Hf4CoAg (P4/mmm) | GGA-PBEsol | total spin moment: 0.36 μB per formula unit
LiBiTe2 (R-3m) | r²SCAN | total spin moment: 0.00 μB per formula unit
NaAlH4 (I41/a) | r²SCAN | total spin moment: 0.00 μB per formula unit
FeSc2Te4 (Pm) | r²SCAN+rVV10 | total spin moment: 0.00 μB per formula unit
Sr24RuSi8O7 (P-1) | r²SCAN+rVV10 | total spin moment: 0.00 μB per formula unit
Hf5Ti2B2 (I4/mmm) | r²SCAN | total spin moment: 0.00 μB per formula unit
CsY3F10 (Fm-3m) | r²SCAN+rVV10 | total spin moment: 0.00 μB per formula unit
Sr2Ga3Al (P-6m2) | r²SCAN | total spin moment: 0.00 μB per formula unit
Fe2S3N (Pm) | MS1 (remark: another spin order may be lower) | total spin moment: 0.95 μB per formula unit
Pd5HgIn4 (P4/mmm) | r²SCAN | total spin moment: 0.00 μB per formula unit
GaHf11N12 (R3m) | GGA-PBEsol | total spin moment: 0.00 μB per formula unit
VZrS2Se2 (P-3m1) | LDA (remark: another spin order may be lower) | total spin moment: 1.08 μB per formula unit
Mn2Ge (I4/mmm) | LDA | total spin moment: 6.08 μB per formula unit
ZnAlSbTe (Pmm2) | r²SCAN+rVV10 | total spin moment: 0.00 μB per formula unit
Ba3CoTa2O9 (P-3m1) | r²SCAN+U (remark: the magnetic order is undecided) | total spin moment: 0.00 μB per formula unit
MgSc3Co2 (P4/mmm) | GGA-PBEsol (remark: doubtful: two programs disagree under PBEsol) | total spin moment: 0.74 μB per formula unit
Ca2Nb3O8 (C2/m) | r²SCAN | total spin moment: 0.00 μB per formula unit
NbSn12 (Cmmm) | r²SCAN (remark: the magnetic order is undecided) | total spin moment: 0.00 μB per formula unit
Ruddlesden–Popper potassium tetrafluoronickelate(II) | GGA-PBEsol (remark: not the ground state) | total spin moment: 2.00 μB per formula unit
RhPd2As6 (P2_1/c) | r²SCAN | total spin moment: 0.00 μB per formula unit
Fe15Rh8B6 (Fm-3m) | r²SCAN | total spin moment: 46.67 μB per formula unit
LiCaCd2 (Fm-3m) | GGA-PBEsol | total spin moment: 0.00 μB per formula unit
Dy2AlGe2 (P4/mbm) | r²SCAN (remark: 4f moments left out) | total spin moment: 0.00 μB per formula unit
KNbSe3 (P2_1/c) | r²SCAN+rVV10 | total spin moment: 0.00 μB per formula unit
VMoGaC (P-6m2) | r²SCAN | total spin moment: 0.00 μB per formula unit
FeZrF6 (Immm) | r²SCAN+U | total spin moment: 0.00 μB per formula unit
UFe2P2 (I4/mmm) | GGA-PBE | total spin moment: 0.00 μB per formula unit
Cu2NiSn3S8 (R-3m) | r²SCAN | total spin moment: 0.00 μB per formula unit
LaPtSb (R3m) | r²SCAN | total spin moment: 0.00 μB per formula unit
BaAgVF6 (P-31c) | r²SCAN (remark: another spin order may be lower) | total spin moment: 2.00 μB per formula unit
SiPCl (Pca2_1) | r²SCAN+D4 | total spin moment: 0.00 μB per formula unit
CrIrCo2 (Cmcm) | N12 | total spin moment: 0.60 μB per formula unit